Simulation summary

Q: What does r2SCAN meta-GGA give for Y4Pt3Zn [Imm2, orthorhombic]?
A: The optical dielectric constant (real part, 633 nm) is -7.1 and the imaginary dielectric function ε2(633 nm) is 11.

Task: estimate the r2SCAN meta-GGA result for ZrTa3Ni2 [Fmm2, orthorhombic].
Answer: optical dielectric constant (real part, 633 nm) -6.1 and imaginary dielectric function ε2(633 nm) 27